Computed values

Within PW91, CoCuPt [P63/mmc, No. 194] (remark: another spin order may be lower) is found to have a net moment of 2.09 μB/formula unit. Within HSE03, Pr2TiAlO6 [R-3] (remark: another spin order may be lower) is found to have a net moment of 5.0 μB/formula unit. Pb3Sc5 [P63/mcm, No. 193] was studied in HSEsol, where its net moment equals 0.00 μB/formula unit. Within r2SCAN, Sr3CaRu2O9 [P21/c] is found to have a net moment of 0.00 μB/formula unit. Within PBEsol, Co2Pt [P-3m1, No. 164] is found to have a net moment of 3.74 μB/formula unit. Within B3LYP, C10H10FeN4O10 [P-1, No. 2] is found to have a net moment of 4.00 μB/formula unit. Within r2SCAN, Ti5In2 [C2/m] is found to have a net moment of 0.00 μB/formula unit. Within HSE06, BiNaNiO6Te [R3, No. 146] is found to have a net moment of 0.00 μB/formula unit.